According to r2SCAN, CGeV3 in Cmcm has an average linear coefficient of thermal expansion (CTE) at 100 K of 4.2 ppm/°C, an average linear coefficient of thermal expansion (CTE) at 200 K of 7.3 ppm/°C, an average linear coefficient of thermal expansion (CTE) at 300 K of 8.6 ppm/°C, an average linear coefficient of thermal expansion (CTE) at 400 K of 9.2 ppm/°C, an average linear coefficient of thermal expansion (CTE) at 500 K of 9.6 ppm/°C and an average linear coefficient of thermal expansion (CTE) at 700 K of 10.0 ppm/°C. According to r2SCAN, tetragonal Fe3B in I-4 has an average linear coefficient of thermal expansion (CTE) at 1000 K of 11.7 ppm/°C and an average linear coefficient of thermal expansion (CTE) at 1300 K of 11.8 ppm/°C. According to r2SCAN, GaIn7O12 in C2/c has an average linear coefficient of thermal expansion (CTE) at 100 K of 2.4 ppm/°C, an average linear coefficient of thermal expansion (CTE) at 200 K of 5.5 ppm/°C, an average linear coefficient of thermal expansion (CTE) at 300 K of 7.0 ppm/°C, an average linear coefficient of thermal expansion (CTE) at 400 K of 7.8 ppm/°C, an average linear coefficient of thermal expansion (CTE) at 500 K of 8.2 ppm/°C and an average linear coefficient of thermal expansion (CTE) at 700 K of 8.6 ppm/°C. According to r2SCAN, Al2CNb3 in P4_132 has an average linear coefficient of thermal expansion (CTE) at 1000 K of 7.5 ppm/°C and an average linear coefficient of thermal expansion (CTE) at 1300 K of 7.6 ppm/°C. According to r2SCAN, Rh in Fm-3m has an average linear coefficient of thermal expansion (CTE) at 100 K of 5.3 ppm/°C, an average linear coefficient of thermal expansion (CTE) at 200 K of 7.8 ppm/°C, an average linear coefficient of thermal expansion (CTE) at 300 K of 8.5 ppm/°C, an average linear coefficient of thermal expansion (CTE) at 400 K of 8.8 ppm/°C, an average linear coefficient of thermal expansion (CTE) at 500 K of 9.0 ppm/°C and an average linear coefficient of thermal expansion (CTE) at 700 K of 9.2 ppm/°C. Experiment gives it a linear thermal expansion coefficient of 8.28 10⁻⁶/K (273 to 373 K).